{"formula": "Mg₂O₄Si", "sg": "Cmc2₁, #36", "case": "at 10 GPa", "xc": "HSE06", "calculated band gap Eg [eV]": 7.34, "experimental value": "Mg2O4Si (forsterite, Pnma) at ambient pressure: optical gap = 7.5 eV (single crystal, onset of absorption, possibly excitonic, band gap may be higher, optical transmission)"}